| Compound | Symmetry | Theory | Remark | Result |
|---|---|---|---|---|
| triclinic C6H6BrCdNO3 | No. 2 | r²SCAN+rVV10 | - | elastic constant C24 2.0 GPa; elastic constant C25 -3.0 GPa; elastic constant C26 14.4 GPa; elastic constant C34 2.0 GPa; elastic constant C35 -4.5 GPa; elastic constant C36 -1.8 GPa |
| ZrTeO5 | C2/c | r²SCAN | - | elastic constant C44 96.4 GPa; elastic constant C55 177 GPa; elastic constant C66 63.0 GPa; elastic constant C15 160 GPa; elastic constant C25 -52.4 GPa; elastic constant C35 -29.5 GPa |
| cubic TiRuIrIn | No. 216 | r²SCAN | - | elastic constant C11 353 GPa; elastic constant C12 159 GPa; elastic constant C44 118 GPa |
| rhombohedral MgGa2Se2S2 | No. 166 | r²SCAN+rVV10 | - | elastic constant C11 104 GPa; elastic constant C12 36.7 GPa; elastic constant C13 12.6 GPa; elastic constant C33 49.4 GPa; elastic constant C44 12.7 GPa; elastic constant C14 -1.3 GPa |
| monoclinic BiRuSe | No. 14 | r²SCAN | - | elastic constant C46 -20.0 GPa |
| BaSr4Fe5O15 | Cmmm | r²SCAN+U | - | elastic constant C11 301 GPa; elastic constant C12 78.2 GPa; elastic constant C13 103 GPa; elastic constant C22 301 GPa; elastic constant C23 104 GPa; elastic constant C33 277 GPa |
| monoclinic NbO2 | No. 14 | r²SCAN | - | elastic constant C46 -25.7 GPa |
| monoclinic TaNbNiP | No. 11 | r²SCAN | - | elastic constant C44 159 GPa; elastic constant C55 122 GPa; elastic constant C66 131 GPa; elastic constant C15 -7.6 GPa; elastic constant C25 -6.4 GPa; elastic constant C35 29.1 GPa |
| K4Be3O5 | C2/c | r²SCAN | - | elastic constant C44 20.9 GPa; elastic constant C55 17.9 GPa; elastic constant C66 22.8 GPa; elastic constant C15 0.1 GPa; elastic constant C25 3.8 GPa; elastic constant C35 0.5 GPa |
| Na3SbS3 | P213 | r²SCAN | - | elastic constant C11 42.7 GPa; elastic constant C12 16.3 GPa; elastic constant C44 13.1 GPa |
| tetragonal Sc2MgGa2 | No. 127 | r²SCAN | - | elastic constant C11 134 GPa; elastic constant C12 34.0 GPa; elastic constant C13 65.7 GPa; elastic constant C33 86.1 GPa; elastic constant C44 77.3 GPa; elastic constant C66 66.8 GPa |
| monoclinic Ag2Mg2TeO6 | No. 12 | r²SCAN | - | elastic constant C44 6.7 GPa; elastic constant C55 5.5 GPa; elastic constant C66 67.6 GPa; elastic constant C15 1.0 GPa; elastic constant C25 4.1 GPa; elastic constant C35 18.4 GPa |
| Ir5Ga4Al | P4/mmm | r²SCAN | - | elastic constant C11 384 GPa; elastic constant C12 134 GPa; elastic constant C13 238 GPa; elastic constant C33 241 GPa; elastic constant C44 83.7 GPa; elastic constant C66 89.3 GPa |
| orthorhombic Y3ScZn | No. 63 | r²SCAN | - | elastic constant C11 84.8 GPa; elastic constant C12 45.0 GPa; elastic constant C13 26.1 GPa; elastic constant C22 89.4 GPa; elastic constant C23 19.0 GPa; elastic constant C33 93.1 GPa |
| monoclinic Ca4MgRh | No. 15 | r²SCAN | elastically unstable | elastic constant C46 0.1 GPa |
| tetragonal SrSnSe2F | No. 129 | r²SCAN | - | elastic constant C11 104 GPa; elastic constant C12 29.6 GPa; elastic constant C13 25.8 GPa; elastic constant C33 36.5 GPa; elastic constant C44 14.0 GPa; elastic constant C66 32.3 GPa |
| tetragonal Tb2Au2Sn | No. 127 | r²SCAN | - | elastic constant C11 132 GPa; elastic constant C12 77.2 GPa; elastic constant C13 70.3 GPa; elastic constant C33 128 GPa; elastic constant C44 45.7 GPa; elastic constant C66 42.7 GPa |
| tetragonal Cu7Ag | No. 123 | r²SCAN | - | elastic constant C11 185 GPa; elastic constant C12 136 GPa; elastic constant C13 135 GPa; elastic constant C33 184 GPa; elastic constant C44 77.8 GPa; elastic constant C66 82.7 GPa |
| triclinic C8H2Ag5N5O9 | No. 2 | r²SCAN+rVV10 | - | elastic constant C45 -0.3 GPa; elastic constant C46 0.3 GPa; elastic constant C56 0.0 GPa |
| monoclinic CaTiGeO5 | No. 15 | r²SCAN | - | elastic constant C44 37.5 GPa; elastic constant C55 94.7 GPa; elastic constant C66 44.5 GPa; elastic constant C15 43.5 GPa; elastic constant C25 7.0 GPa; elastic constant C35 -15.2 GPa |
| monoclinic Ba2ScCl7 | No. 4 | r²SCAN+rVV10 | - | elastic constant C11 49.9 GPa; elastic constant C12 21.0 GPa; elastic constant C13 19.3 GPa; elastic constant C22 53.1 GPa; elastic constant C23 22.4 GPa; elastic constant C33 35.8 GPa |
| monoclinic Dy2Co3Si5 | No. 15 | r²SCAN | - | elastic constant C46 -4.6 GPa |
| trigonal RbFe(SO4)2 | No. 147 | r²SCAN+U | - | elastic constant C15 -0.9 GPa |
| triclinic TiTaV2O6 | No. 1 | r²SCAN+U | - | elastic constant C44 94.8 GPa; elastic constant C55 93.3 GPa; elastic constant C66 73.9 GPa; elastic constant C14 12.6 GPa; elastic constant C15 -7.1 GPa; elastic constant C16 -6.0 GPa |
| monoclinic Rb6Te2O9 | No. 15 | r²SCAN | - | elastic constant C11 44.1 GPa; elastic constant C12 20.8 GPa; elastic constant C13 22.9 GPa; elastic constant C22 48.1 GPa; elastic constant C23 21.9 GPa; elastic constant C33 52.0 GPa |
| YPd8 | I4/mmm | r²SCAN | - | elastic constant C11 243 GPa; elastic constant C12 92.7 GPa; elastic constant C13 142 GPa; elastic constant C33 193 GPa; elastic constant C44 73.6 GPa; elastic constant C66 23.5 GPa |
| Y4SiSeS2 | P2/m | r²SCAN | - | elastic constant C44 69.7 GPa; elastic constant C55 69.9 GPa; elastic constant C66 56.3 GPa; elastic constant C15 -21.8 GPa; elastic constant C25 20.9 GPa; elastic constant C35 1.5 GPa |
| orthorhombic Mg3Rh5 | No. 65 | r²SCAN | - | elastic constant C44 31.6 GPa; elastic constant C55 97.3 GPa; elastic constant C66 89.0 GPa |
| monoclinic KLaGeSe4 | No. 4 | r²SCAN+rVV10 and r²SCAN | - | elastic constant C11 56.0 GPa; elastic constant C12 14.0 GPa; elastic constant C13 12.7 GPa; elastic constant C22 50.1 GPa; elastic constant C23 10.1 GPa; elastic constant C33 35.1 GPa |
| hexagonal La6NiSb2 | No. 189 | r²SCAN+rVV10 | - | elastic constant C11 74.9 GPa; elastic constant C12 34.2 GPa; elastic constant C13 34.0 GPa; elastic constant C33 59.5 GPa; elastic constant C44 26.0 GPa |
| hexagonal Ba5In2Al3Sn | No. 187 | r²SCAN | - | elastic constant C11 51.7 GPa; elastic constant C12 12.8 GPa; elastic constant C13 23.9 GPa; elastic constant C33 55.9 GPa; elastic constant C44 17.4 GPa |
| triclinic Rb4Fe2S5 | No. 2 | r²SCAN+rVV10 | - | elastic constant C24 -1.0 GPa; elastic constant C25 -7.0 GPa; elastic constant C26 4.0 GPa; elastic constant C34 5.5 GPa; elastic constant C35 -2.3 GPa; elastic constant C36 4.0 GPa |